Computed values

Au2Mn (space group I4/mmm) / HSE06 / magnetic moment: 4.39 μB per formula unit
Fe2CuSr3O6 (space group P4/mmm) / PBEsol (remark: another spin order may be lower) / magnetic moment per formula unit: 6.66 μB
PbHSCl (space group C2/m) / r²SCAN+rVV10 / magnetic moment per formula unit: 0.00 μB
TiYSe (space group P4/nmm) / r²SCAN (remark: another spin order may be lower) / total spin moment: 0.81 μB/formula unit